Computed values

* CeY2Nb3O12 in C2/c, No. 15: r²SCANh volume of the unit cell 912.2 Å³, number of atoms in the cell 72
* WReSe4 in Pm, No. 6: optB88-vdW volume of the unit cell (Z = 2) 262.4 Å³
* Sm8Ag31In9 in R3m, No. 160: r2SCAN volume of the unit cell (hexagonal axes) 2946 Å³, number of atoms in the cell 144
* BiCrO4F in C2/m, No. 12: r2SCAN volume of the unit cell (Z = 4) 447.7 Å³
* NiCu2Al in Cmmm, No. 65: PET-OMat-S (machine-learned potential) volume of the unit cell (8 atoms) 97.02 Å³, volume per atom 12.13 Å³
* Mo3PN4 in R3m, No. 160: r²SCAN+rVV10 volume of the unit cell (hexagonal axes) 2506 Å³, number of formula units Z 30, volume per atom 10.44 Å³
* ZrSnTe4 in P-3m1, No. 164: rVV10 volume of the unit cell 196.0 Å³, number of atoms in the cell 6, volume per atom 32.66 Å³
* Sc2NbO5 in Pbcn, No. 60: r2SCAN volume of the unit cell 833.9 Å³, number of atoms in the cell 64, volume per atom 13.03 Å³